Simulation summary

Q: What does r2SCAN with HSE06 band edges give for an O vacancy in Cd₄OS₃ (Pmn2₁, #31) (in the growth that favours it most) (remark: further charges may be stable)?
A: The formation energy (charge +2, Fermi level at VBM) is -1.25 eV, the formation energy (charge +1, Fermi level at VBM) is 0.06 eV and the formation energy (charge 0, Fermi level at VBM) is 0.50 eV.

Task: estimate the r2SCAN with HSE06 band edges result for a Sc vacancy in WSc₂O₆ (P4₂/mnm, #136) (in the growth that favours it most).
Answer: formation energy (charge +2, Fermi level at VBM) 3.03 eV, formation energy (charge +1, Fermi level at VBM) 4.02 eV, formation energy (charge 0, Fermi level at VBM) 5.04 eV and formation energy (charge -3, Fermi level at VBM) 7.77 eV

Q: What does r2SCAN+rVV10 with HSE06 band edges give for a Zn-on-Cd antisite defect in ZnCd₄Te₅ (R3m, #160) (site 3a at 0 0 0, in the growth that favours it most)?
A: The formation energy (charge 0, Fermi level at VBM) is 0.01 eV.

Q: What does r2SCAN with HSE06 band edges give for a Cl substitutional on O in HfGe₂O₆ (C2/c, #15) (site 8f at 0.13 0.49 0.95, in the growth that favours it most)?
A: The formation energy (charge +1, Fermi level at VBM) is -2.46 eV, the formation energy (charge 0, Fermi level at VBM) is 1.82 eV and the formation energy (charge -1, Fermi level at VBM) is 5.67 eV.

Task: estimate the r2SCAN+rVV10 with HSE06 band edges result for a Cd-on-Zn antisite defect in ZnCd₃Se₄ (P4̄3m, #215) (in the growth that favours it most).
Answer: formation energy (charge 0, Fermi level at VBM) -0.03 eV

Task: estimate the r2SCAN with HSE06 band edges result for interstitial Li in Ba(ClO3)2·H2O (C2/c) (in equilibrium with the phases into which the crystal would decompose) (remark: further charges may be stable).
Answer: formation energy (charge +1, Fermi level at VBM) -2.11 eV

Task: estimate the r2SCAN+rVV10 with HSE06 band edges result for a Cr substitutional on In in AlIn₃As₄ (P4̄3m, #215) (in the growth that favours it most).
Answer: formation energy (charge +2, Fermi level at VBM) 2.00 eV, formation energy (charge +1, Fermi level at VBM) 1.16 eV, formation energy (charge 0, Fermi level at VBM) 1.46 eV, formation energy (charge -1, Fermi level at VBM) 2.19 eV and formation energy (charge -2, Fermi level at VBM) 3.92 eV

Task: estimate the r2SCAN+rVV10 with HSE06 band edges result for interstitial H in Hg2GeO4 (Fddd) (in equilibrium with the phases into which the crystal would decompose).
Answer: formation energy (charge +1, Fermi level at VBM) -1.10 eV and formation energy (charge 0, Fermi level at VBM) 1.14 eV